Simulation summary

r2SCAN predicts that monoclinic ordered Sc0.125Ga0.875N (No. 8) (remark: signs depend on the cell's orientation) has a d31 of -0.1 pC/N, a d32 of 0.4 pC/N, a d33 of -0.3 pC/N and a d35 of -3.4 pC/N.